DFT results

| Compound | Symmetry | Theory | Result |
|---|---|---|---|
| NaLiCdTiO4 | I-4 | HSE06+BSE | binding energy of the lowest direct exciton 0.764 eV; energy of the lowest bright exciton 4.459 eV; refractive index at 589 nm with excitons 1.993 |
| C14H13CoNO7 | P-1 | r²SCAN+rVV10 | energy above hull 160 meV/atom; cohesive energy 5.13 eV/atom; density 1.88 g/cm³ |